{"formula": "TiNb5Sn2", "sg": "P-4m2", "xc": "DFT-r2SCAN", "maximum local spin magnetic moment μ_spin within a sphere [μB]": 0.37}